DFT results

compound; space group; functional; result
SnTa2O6; C2/c; r2SCAN+rVV10; "cell volume (Z = 4) 460.8 Å³; volume per atom 12.80 Å³"
PbSn3O8; Cmmm; r²SCAN; "conventional cell volume 301.3 Å³; number of atoms in the cell 24; volume per atom 12.55 Å³"
MgNiAgIn; P-42m; MACE-MPA-0 (machine-learned potential); "unit-cell volume 272.1 Å³; number of formula units Z 4"
LaY2In3; P4/mmm; r²SCAN; unit cell volume (6 atoms) 167.5 Å³